Simulation summary

| Crystal | Symmetry | Case | Method | Remark | Result | expt. |
|---|---|---|---|---|---|---|
| ordered MoSe0.5S1.5 | P3m1 | valence-band holes | r2SCAN + SOC | The undoped crystal's own electrons and holes change the coefficient by 10 μV/K or more up to 10¹⁹ per cm³ at 900 K, and the second set's often at heavier doping and lower temperature too. Those values hang on the gap, and on giving electrons and holes the same relaxation time. r2SCAN usually makes a gap too narrow. HSE06 gives these bands a gap of 1.16 eV | thermoelectric power at room temperature and a carrier density of 1e+18 cm⁻³ 471 μV/K; thermoelectric power at room temperature and a carrier density of 1e+19 cm⁻³ 276 μV/K; thermoelectric power at room temperature and a carrier density of 1e+20 cm⁻³ 105 μV/K; thermoelectric power at room temperature and a carrier density of 1e+21 cm⁻³ 29 μV/K | - |
| Ag3GeP7 | P21/m | - | r2SCAN meta-GGA | - | E(VB) − E(VB−1) 0.08 eV | - |
| PdMn2Na2O6 | C2/m | - | HSE06 hybrid DFT | - | max abs(m) in Mn atomic spheres 3.31 Bohr magnetons | - |
| fluorite-type strontium fluoride | - | - | r2SCAN meta-GGA | - | ΔHf -4.24 eV per atom | formation enthalpy = -1216.3 kJ/mol, or -4.202 eV/atom (298 K) |
| Sn2V4Nb3 | P-3m1 | neutral vanadium vacancy (Vac_V) (next to 1 V), 36-atom cell, from the pure elements | DFT (PBEsol) | - | defect formation enthalpy ΔHf 1.43 eV | - |
| elpasolite FeNaRb2F6 | - | - | r2SCAN+U | - | bulk modulus 48 GPa | - |
| V2TaIr | P42/mmc | - | r2SCAN meta-GGA | - | atomic volume 14.8 A^3/atom | - |
| ordered PbS0.4Se0.2Te0.4 (010) surface | Imm2 | 12.4 Å film | DFT-LDA | - | surface electron affinity χ 3.72 eV | - |
| GdPd2Si | Pnma | - | r2SCAN meta-GGA | - | Gd 5d PDOS at EF (states/eV/Gd atom) 0.56; Gd 4f PDOS at EF (states/eV/Gd atom) 0.023; Pd 4d PDOS at EF (states/eV/Pd atom) 0.18; Si 3p PDOS at EF (states/eV/Si atom) 0.38 | - |
| Ba3Si2As4 (001) surface | C2/c | terminated by Si over As, from the bulk band edges | r2SCAN+rVV10 | - | valence band maximum below the vacuum level 3.92 eV | - |
| NpK3F8 | I4/mmm | - | r2SCAN meta-GGA | - | magnetization 0.11 T | - |
| SrCa(CO3)2 | C2/c | - | r2SCAN shifted to the HSE06 gap | - | direct absorption edge (α = 1 μm⁻¹) 7.42 eV; theoretical energy difference ΔE (absorption onset minus band gap) 0.68 eV; direct absorption edge (α = 10 μm⁻¹) 8.26 eV; absorption coefficient at 589 nm from direct transitions 0.00 per μm; photovoltaic efficiency limit of a 0.5 μm film from direct optical transitions 0.0 % | - |